DFT results

Calculations on TaFeP [No. 62] with PBEsol + spin-orbit coupling yield a Drude plasma frequency of 1.7 eV, a ⟨v_F²⟩^(1/2) of 0.24 ×10⁶ m/s, a logarithmic moment ω_ln of the Eliashberg function of 25 meV, an Allen–Dynes root-mean-square phonon frequency ω_2 of 31 meV, a λ⟨ω²⟩ of 130 meV² and an energy below which phonons contribute 50% of the EPC constant λ of 27 meV.

With r²SCAN, we obtain for HfMo2 [Fd-3m] a Drude plasma frequency of 5.1 eV, a ⟨v_F²⟩^(1/2) of 0.62 ×10⁶ m/s, a logarithmic moment ω_ln of the Eliashberg function of 19 meV, an Allen–Dynes root-mean-square phonon frequency ω_2 of 21 meV, a λ⟨ω²⟩ of 120 meV² and an energy below which phonons contribute 50% of the EPC constant λ of 22 meV.

With r²SCAN, we obtain for Ta4AlC3 MAX phase a Drude plasma frequency of 3.5 eV, a ⟨v_F²⟩^(1/2) of 0.42 ×10⁶ m/s, a density of states at the Fermi level for both spins of 0.34 per eV per atom, an electron–phonon coupling constant λ of 0.55, a λ_tr of 0.57 and a λ_tr-weighted median phonon energy of 20 meV.

Calculations on SrMgPd [Pnma] with r²SCAN yield a plasma frequency along the a axis of 4.0 eV, an ω_p (E ∥ b) of 4.4 eV and a ħω_p,c of 3.5 eV.

Calculations on Y2Ga2Te [No. 166] with r²SCAN yield a Drude plasma frequency of 2.4 eV, a ⟨v_F²⟩^(1/2) of 0.59 ×10⁶ m/s, a logarithmic moment ω_ln of the Eliashberg function of 17 meV, an Allen–Dynes root-mean-square phonon frequency ω_2 of 18 meV, a λ⟨ω²⟩ of 42 meV² and an energy below which phonons contribute 50% of the EPC constant λ of 19 meV.

With r²SCAN, we obtain for ZrZnGaAl [No. 47] a Drude plasma frequency of 5.7 eV, a ⟨v_F²⟩^(1/2) of 0.98 ×10⁶ m/s, a density of states at the Fermi level for both spins of 0.22 per eV per atom, an electron–phonon coupling constant λ of 0.19, a λ_tr of 0.22 and a λ_tr-weighted median phonon energy of 21 meV.

Calculations on Li5Tl2 [No. 166] with r²SCAN yield a Drude plasma frequency of 5.8 eV, a ⟨v_F²⟩^(1/2) of 0.85 ×10⁶ m/s, a logarithmic moment ω_ln of the Eliashberg function of 9.8 meV, an Allen–Dynes root-mean-square phonon frequency ω_2 of 20 meV, a λ⟨ω²⟩ of 240 meV² and an energy below which phonons contribute 50% of the EPC constant λ of 5.9 meV.

Calculations on NdRhSi3 [I4mm] with r²SCAN yield a Drude plasma frequency of 4.4 eV, a ⟨v_F²⟩^(1/2) of 0.63 ×10⁶ m/s, a logarithmic moment ω_ln of the Eliashberg function of 20 meV, an Allen–Dynes root-mean-square phonon frequency ω_2 of 26 meV, a λ⟨ω²⟩ of 350 meV² and an energy below which phonons contribute 50% of the EPC constant λ of 17 meV.

Calculations on Zr3Zn3N [No. 227] with r²SCAN yield a Drude plasma frequency of 1.9 eV, a ⟨v_F²⟩^(1/2) of 0.23 ×10⁶ m/s, a density of states at the Fermi level for both spins of 0.43 per eV per atom, a λ_tr of 0.44, a λ_tr-weighted median phonon energy of 19 meV and an energy below which phonons contribute half of the electrical resistivity at 77 K of 17 meV.

With r²SCAN, we obtain for hafnium (Hf) [No. 194] a Drude plasma frequency of 4.4 eV, a ⟨v_F²⟩^(1/2) of 0.39 ×10⁶ m/s, a logarithmic moment ω_ln of the Eliashberg function of 10 meV, an Allen–Dynes root-mean-square phonon frequency ω_2 of 11 meV, a λ⟨ω²⟩ of 100 meV² and an energy below which phonons contribute 50% of the EPC constant λ of 12 meV.

Calculations on Hf6NiGa2 [No. 189] with PBEsol + spin-orbit coupling yield a Drude plasma frequency of 3.8 eV, a ⟨v_F²⟩^(1/2) of 0.34 ×10⁶ m/s, a density of states at the Fermi level for both spins of 0.90 per eV per atom, an electron–phonon coupling constant λ of 0.77, a λ_tr of 1.14 and a λ_tr-weighted median phonon energy of 7.9 meV.

With r²SCAN, we obtain for Y3Ag2Al9 [No. 71] a Drude plasma frequency of 3.1 eV, a ⟨v_F²⟩^(1/2) of 0.50 ×10⁶ m/s, a logarithmic moment ω_ln of the Eliashberg function of 17 meV, an Allen–Dynes root-mean-square phonon frequency ω_2 of 24 meV, a λ⟨ω²⟩ of 150 meV² and an energy below which phonons contribute 50% of the EPC constant λ of 17 meV.